H2SO4 (sulphuric acid) (C2/c, monoclinic), P = 1.5 GPa; PET-OMAD-S+D3(BJ) (machine-learned potential); lowest ω_opt(Γ) (< 0 if imaginary) 61.95 cm⁻¹
ordered Mg0.75Cd0.25O (Pmmm, orthorhombic); r2SCAN+D3(BJ); lowest ω_opt(Γ) (< 0 if imaginary) 125.1 cm⁻¹; mean clamped-ion dielectric constant 3.553; orientationally averaged refractive index in the long-wavelength limit 1.885
LaPtPdAu (Pmmm, orthorhombic); DFT-PBEsol; lowest ω_opt(Γ) (< 0 if imaginary) 83.81 cm⁻¹; electron-phonon interaction constant lambda 0.158; electronic mean free path ℓ at 300 K 28.77 nm
Pb4Zn2Se5Te (P-3m1); PET-OMat-S (machine-learned potential); lowest ω_opt(Γ) (< 0 if imaginary) -60.76 cm⁻¹